Simulation summary

When 9R Cu is calculated with r²SCAN, the ab-plane ρ × λ is 6.712 10⁻¹⁶ Ω m², the ρ_0λ along c is 7.099 10⁻¹⁶ Ω m² and the ΔE vs. FCC is 3.83 meV/atom.
We ran r2SCAN+U+rVV10 on ZnCr₂F₁₂ [No. 2] and found that its K_0 is 28 GPa.
When a statistically disordered mixed crystal of SrₓRu₁₋ₓO (x = 0.938) [No. 225] is calculated with r²SCAN, the mean separation between nearest-neighbor strontium and oxygen atoms is 2.56 angstrom and the mean separation between nearest-neighbor ruthenium and oxygen atoms is 2.36 angstrom.
We ran r²SCAN on Ag₄(SO₄)Te [No. 198] and found that its formation energy per atom is -0.8 eV per atom.
When Ti(PO₄)F [No. 15] (evaluated at temperature T = 600 K) is calculated with r²SCAN, the 3rd-order/2nd-order force ratio in percent for thermal displacements with classical statistics is 19, the percentage share of four-phonon interactions in the scattering of heat-conducting phonons is 21 and the off-diagonal contribution to lattice thermal conductivity in percent is 22.
When CsNa₂AsSe₄ [No. 121] is calculated with GGA-PBEsol, the formation energy per atom is -0.7 eV per atom.
We ran r²SCAN on Hg2OCl [C2/c] and found that its mean on-site force constant Φ_ii of Hg is 141 N/m, its mean on-site force constant Φ_ii of O is 157 N/m and its mean on-site force constant Φ_ii of Cl is 46 N/m.
We ran r2SCAN+rVV10 on the (010) surface of ZnTeO4 [P2/c] and found that its surface energy is 0.9 J m⁻².
When Ba₂GeSe₄ [No. 11] is calculated with r²SCAN, the density is 4.98 g cm⁻³, the energy relative to the most stable decomposition products is -42 meV/atom and the atomisation energy per atom is 4.18 eV per atom.
We ran r2SCAN+rVV10 on Cs₃Sc₂ThTe₆ [No. 12] and found that its average QTAIM charge of Cs is 0.73 e, its average QTAIM charge of Sc is 1.67 e, its average QTAIM charge of Th is 2.00 e and its average QTAIM charge of Te is -1.26 e.
We ran r2SCAN+rVV10 on CaSi₂O₅ [No. 2] (face: (2 1 1)) and found that its area fraction of {211} facets in the Wulff shape is 31 %.
We ran r2SCAN + spin-orbit coupling on hole carriers in SnSiP₃ [No. 62] (remark: The undoped crystal's own electrons and holes change the coefficient by 10 μV/K or more up to 10²¹ per cm³ at 300 K, up to 10²¹ at 600 K and up to 10²¹ at 900 K, and the second set's often at heavier doping and lower temperature too. Those values, of which some even have their sign reversed, hang on the overlap, and on giving electrons and holes the same relaxation time. r2SCAN can close a real gap. HSE06 gives these bands no gap) and found that its Seebeck coefficient S at T = 900 K and doping concentration 1e+18 cm⁻³ is -4 μV K⁻¹, its Seebeck coefficient S at T = 900 K and doping concentration 1e+19 cm⁻³ is -4 μV K⁻¹, its Seebeck coefficient S at T = 900 K and doping concentration 1e+20 cm⁻³ is -4 μV K⁻¹ and its Seebeck coefficient S at T = 900 K and doping concentration 1e+21 cm⁻³ is -6 μV K⁻¹.